Computed values

DFT (r2SCAN) predicts that amorphous Al2O3 with a largely disordered BeTi overlayer, with 2 O/nm² at the interface (remark: a learned potential made the glass) has a vacuum work function of the separated metal slab of 3.766 eV and a W_sep (unrelaxed) of 3.666 J/m².
DFT (r2SCAN) predicts that amorphous Al2O3 with a crystalline WC overlayer, with 2 O/nm² at the interface (remark: a learned potential made the glass) has a vacuum work function of the separated metal slab of 5.187 eV and a W_sep (unrelaxed) of 1.950 J/m².
DFT (r2SCAN) gives amorphous ZrO2 with a crystalline NbWC2 overlayer, with 4.5 O/nm² at the interface (remark: a learned potential made the glass) a vacuum work function of the separated metal slab of 5.372 eV.
DFT (r2SCAN) predicts that amorphous HfSiO4 with an Al3Re overlayer (remark: a learned potential made the glass) has a vacuum work function of the separated metal slab of 4.095 eV and a W_sep (unrelaxed) of 1.545 J/m².
DFT (r2SCAN) gives amorphous HfO2 with a crystalline AlIr overlayer, with 2 O/nm² at the interface (remark: a learned potential made the glass) a vacuum work function of the separated metal slab of 4.776 eV and a W_sep (unrelaxed) of 3.243 J/m².
DFT (r2SCAN) predicts that crystalline CdNb on amorphous HfO2 (remark: a learned potential made the glass) has a vacuum work function of the separated metal slab of 3.915 eV and a W_sep (unrelaxed) of 1.849 J/m².
DFT (r2SCAN) predicts that amorphous ZrO2 with a crystalline MoNi overlayer, with 7 O/nm² at the interface (remark: a learned potential made the glass) has a vacuum work function of the separated metal slab of 5.121 eV and a W_sep (unrelaxed) of 2.402 J/m².
DFT (r2SCAN) gives largely disordered Au3Al on amorphous ZrO2 with 4.5 O/nm² between them (remark: a learned potential made the glass) a vacuum work function of the separated metal slab of 5.811 eV.